{"compound": "ZrCrGe", "space_group": "Pnma", "method": "r2SCAN meta-GGA", "remark": "metallic, and in good metals electrons carry most of the heat", "bulk over shear modulus": 1.57, "longitudinal sound speed [km/s]": 5.69, "transverse sound speed [km/s]": 3.34, "mean sound speed [km/s]": 3.70, "Debye temperature [K]": 427, "minimum lattice thermal conductivity [W/(m K)]": 1.0}
{"compound": "Mg4GeSi", "space_group": "P4/mmm", "system": "at 600 K", "method": "r2SCAN meta-GGA", "median free path (heat carriers) [nm]": 9.5, "median speed (heat carriers) [km/s]": 3.2, "median lifetime (heat carriers) [ps]": 2.9}
{"compound": "VPd14Sn", "space_group": "P4/mmm", "method": "r2SCAN meta-GGA", "mean Bader basin volume (V) [Å³]": 10.2, "mean Bader basin volume (Pd) [Å³]": 15.5, "mean Bader basin volume (Sn) [Å³]": 14.5}
{"compound": "YNi4Sn", "space_group": "Cmmm", "method": "MACE-MPA-0 (machine-learned potential)", "shear modulus (Hill average) [GPa]": 60.34, "Young's modulus (Hill average) [GPa]": 156.4, "Poisson's ratio (Hill average)": 0.296, "longitudinal speed of sound in a polycrystal [km/s]": 5.123, "transverse speed of sound in a polycrystal [km/s]": 2.756, "elastic Debye temperature [K]": 368.1}
{"compound": "Mg2HfTiN4", "space_group": "P2/m", "method": "HSE06 hybrid DFT", "electronic permittivity": 7.78, "refractive index": 2.79, "birefringence": 0.493, "reflectance below the gap": 0.223, "electronic polarisability [Å³ per formula unit]": 13.9}
{"compound": "Zr3Pd4Sb4", "space_group": "I-42m", "method": "r²SCAN shifted to the HSE06 gap", "refractive index at long wavelengths": 4.04, "electronic permittivity": 16.4, "refractive index at 589 nm": 5.67, "birefringence at long wavelengths": 0.019, "birefringence at 589 nm": 0.483, "onset of direct absorption at 1 per μm [eV]": 1.44}
{"compound": "C15 TiCo2", "system": "niobium replacing titanium, 1 in 8", "method": "TPSS", "density of states within about 0.4 eV of the Fermi level [states/eV per atom]": 1.411}
{"compound": "Ca3Fe2N4", "space_group": "Imm2", "system": "at 600 K", "method": "r2SCAN meta-GGA", "frequency below which heat is carried (50%) [cm-1]": 65, "frequency below which heat is carried (90%) [cm-1]": 208}
{"compound": "Sc3MgPtP5", "space_group": "R3m", "method": "r²SCAN+rVV10", "density [g/cm³]": 4.61, "energy above competing phases [meV/atom]": 153, "cohesive energy [eV/atom]": 5.03, "states at Fermi level [per eV per atom]": 0.21}
{"compound": "Pd7In", "space_group": "Fm-3m", "method": "HSE06 hybrid DFT", "bulk modulus [GPa]": 166}
{"compound": "SrAu2", "space_group": "Imma", "method": "r2SCAN meta-GGA", "magnetic moment [μB per atom]": 0.00}
{"compound": "Zr2VCrGe2", "space_group": "Immm", "method": "DFT (PBEsol)", "remark": "doubtful: the cell and its end members may not have kept one structure", "energy of mixing from ZrVGe and ZrCrGe in the I4/mmm structure [meV/atom]": -15.54}
{"compound": "Na2CoS2", "space_group": "Ibam", "method": "PET-OMat-S (machine-learned potential)", "bulk modulus [GPa]": 32}
{"compound": "MgTi2TaO6", "space_group": "R3", "method": "DFT (PBEsol)", "volume [Å³ per atom]": 10.6}
{"compound": "Ag6AsPO8", "space_group": "R3", "system": "-4.5% biaxial strain in the (10-10) plane", "method": "r2SCAN meta-GGA", "energy relative to the unstrained cell [meV/atom]": 5.455, "mean in-plane stress, positive in tension [GPa]": -1.023}
{"compound": "Hf3TiC2N2", "space_group": "R-3m", "method": "r2SCAN meta-GGA", "computed band gap [eV]": 0.00}